Computed values

When a random solid solution of Mo<sub>0.85</sub>Hf<sub>0.15</sub>Se<sub>2</sub> (R3m, #160) is calculated with r2SCAN+rVV10, the mean magnitude of m<sub>s</sub>(Mo) inside atomic spheres is 0.11 μ_B.
We ran HSE06 on Cs2MnAuBr6 (I4/mmm) and found that its theoretical VBM–CBM gap is 0.9 eV.
We ran r2SCAN on Sc<sub>4</sub>Ir<sub>5</sub>In (P4/mmm, #123) and found that its K<sub>0</sub> is 185 GPa.
When ordered ZnS<sub>0.5</sub>Te<sub>0.25</sub>Se<sub>0.25</sub> (P222<sub>1</sub>, #17) (2/2 SL) is calculated with HSE06, the density is 4.850 g/cm^3, the average nearest-neighbor distance ⟨d<sub>NN</sub>⟩ is 2.412 Å, the unit-cell parameter a is 5.675 Å, the b-axis length is 11.31 Å, the c-axis lattice parameter is 5.680 Å and the average distance from Se to its 4 nearest neighbors is 2.489 Å.
We ran r2SCAN+SOC on electrons in NaInO2 (R-3m) and found that its S at carrier concentration 1e+18 cm⁻³ and T = 900 K is -484 μV K⁻¹, its S at carrier concentration 1e+19 cm⁻³ and T = 900 K is -290 μV K⁻¹ and its S at carrier concentration 1e+20 cm⁻³ and T = 900 K is -119 μV K⁻¹.
When Ca<sub>2</sub>Os<sub>2</sub>Ge<sub>2</sub>C (C2/m, #12) is calculated with r2SCAN, the interband ε<sub>2</sub> at 3 eV is 14 and the interband ε<sub>2</sub> at 5 eV is 7.8.
We ran EAM (force field) on Ti<sub>8</sub>Co<sub>6</sub>PdPt (P2/m, #10) and found that its V/N is 15 Å3/atom.
When potassium sulfide (Fm-3m, #225) (uniaxial strain ∥ [111]: +3%) is calculated with GW (G0W0 from LDA), the theoretical VBM–CBM gap is 4.1 eV.
When interstitial O in GaAlO3 (R32) is calculated with r2SCAN with HSE06 band edges (remark: further charges may be stable), the E(+/0) - E<sub>VBM</sub> is 1.45 eV, the E<sub>CBM</sub> - E(+/0) is 4.57 eV, the E(0/2-) - E<sub>VBM</sub> is 3.88 eV and the E<sub>CBM</sub> - E(0/2-) is 2.15 eV.
We ran r2SCAN+rVV10 with HSE06 band edges on a vacancy on the Sb sublattice in KSb (P2<sub>1</sub>/c, #14) (Wyck. 4e, frac. coords 0.32 0.6 0.29, defect's lowest-energy growth limit) (remark: further charges may be stable) and found that its energy of formation for net charge +1 with the electron chemical potential at the VBM is 0.07 eV, its energy of formation for net charge 0 with the electron chemical potential at the VBM is 0.82 eV and its energy of formation for net charge -1 with the electron chemical potential at the VBM is 1.56 eV.
When Hf<sub>3</sub>Rh<sub>2</sub>Pd<sub>2</sub> (C2/m, #12) is calculated with r2SCAN, the V/N is 17 Å3/atom.
When MoCo<sub>3</sub>Al<sub>2</sub> (P4/mmm, #123) is calculated with r2SCAN, the bulk resistivity times mean free path along the axis where the product is largest is 23.0 ×10⁻¹⁶ Ω m².
When C<sub>11</sub>H<sub>14</sub>ClNO<sub>3</sub>S (P-1, #2) is calculated with r2SCAN+rVV10, the energy above the convex hull is 226 meV per atom, the E<sub>coh</sub> per atom is 4.62 eV/atom and the density is 1.48 g/cm^3.
We ran r2SCAN on SrAuScS3 (P21/m) and found that its interband ε<sub>2</sub> at 0.5 eV is 9.9, its interband ε<sub>2</sub> at 0.75 eV is 16, its interband ε<sub>2</sub> at 1 eV is 4.0, its interband ε<sub>2</sub> at 1.25 eV is 1.5, its interband ε<sub>2</sub> at 1.5 eV is 1.4 and its interband ε<sub>2</sub> at 2 eV is 3.2.
We ran r2SCAN+rVV10 on europium(III) chloride (P2<sub>1</sub>/m, #11) and found that its magnetization M is 1.5 μB/atom.
We ran r2SCAN+rVV10 on AgCuHgI<sub>4</sub> (P222, #16) and found that its V/N is 35 Å3/atom.
When Y2MgCo9 (R3m) is calculated with r2SCAN, the energy above the convex hull is 19 meV per atom, the E<sub>coh</sub> per atom is 4.45 eV/atom and the density is 7.19 g/cm^3.
When NiV<sub>3</sub>O<sub>8</sub> (P1, #1) is calculated with r2SCAN+U, the mean local plus induced spin moment per Ni atom is 2 μ_B.
When SrTa<sub>2</sub>V<sub>2</sub>O<sub>11</sub> (Cc, #9) is calculated with r2SCAN, static, by perturbation theory, the powder average of the second-order non-linear coefficient d at zero frequency is 1.93 pm/V and the maximum static SHG coefficient for parallel polarizations is 3.75 pm/V.
We ran r2SCAN+rVV10 on K<sub>5</sub>HCl<sub>4</sub> (R-3m, #166) and found that its electron effective mass in the ab plane is 0.49 m₀ and its electron m* (∥ c) is 0.47 m₀.
We ran r2SCAN shifted to the HSE06 gap+SOC on BiAuO<sub>2</sub> (P6<sub>3</sub>/mmc, #194) and found that its ordinary refractive index at 589 nm is 2.90 and its refractive index along the c axis at 589 nm is 2.63.
When the In self-interstitial in corundum-type indium sulfide (at the defect's most favorable μ limit) is calculated with r2SCAN with HSE06 band edges (remark: further charges may be stable), the defect formation energy at mid-gap is -1.44 eV.
When Ca<sub>2</sub>NpIr<sub>3</sub> (R-3m, #166) is calculated with r2SCAN, the volume-normalised absorption cross-section of a small spherical particle in water over 400–700 nm is 11 μm²/μm³ and the volume-normalised absorption cross-section of a small spherical particle in water over 700–1350 nm is 4.3 μm²/μm³.
When n-type conduction in CaMg<sub>2</sub>(SO<sub>4</sub>)<sub>3</sub> (P6<sub>3</sub>/m, #176) is calculated with r2SCAN+SOC, the S at carrier concentration 1e+18 cm⁻³ and T = 900 K is -589 μV K⁻¹, the S at carrier concentration 1e+19 cm⁻³ and T = 900 K is -391 μV K⁻¹, the S at carrier concentration 1e+20 cm⁻³ and T = 900 K is -202 μV K⁻¹ and the S at carrier concentration 1e+21 cm⁻³ and T = 900 K is -55 μV K⁻¹.